r2SCAN gives cubic Hf<sub>4</sub>BN<sub>3</sub> (Pm-3m) a ρ(300 K) of 21.0 μΩ cm.
r2SCAN predicts that tetragonal HfNiSi (I4/mmm) has a ρ(300 K) of 19.1 μΩ cm.